DFT results

## Td-tungsten(IV) telluride
vdW-DF-cx results
total spin moment: 0.00 μB/formula unit

## LaMn2GeSi (I4mm)
PBEsol results
remark: other calculations of this phase find no net moment
total magnetic moment: 3.52 μB per formula unit

## KNbO3 (potassium metaniobate) (Amm2)
r2SCAN results
net magnetic moment per formula unit: 0.00 μB

## CaCu3Zn2 (Cmmm)
r2SCAN results
net moment: 0.00 μB/formula unit

## CdPbP8 (P4/nmm)
r2SCAN results
total spin moment: 0.00 μB per formula unit

## ScInS3 (P21/m)
r2SCAN+rVV10 results
magnetic moment per formula unit: 0.00 μB

## TlV15F48 (P-1)
r2SCAN+U results
remark: the magnetic order is undecided
magnetic moment: 30.00 μB per formula unit

## Co5Ga4Ge (P4/mmm)
r2SCAN results
remark: the magnetic order is undecided
magnetic moment: 1.14 μB per formula unit